GLLB-SC run on zinc-blende AlP (F-43m) finished: hole effective mass (harmonic mean over directions) = 0.394 m0
DFT (r2SCAN) run on HgMgS2 (P-4m2, No. 115), under biaxial strain of -1% in the (001) plane finished: effective mass of electrons = 0.18 m0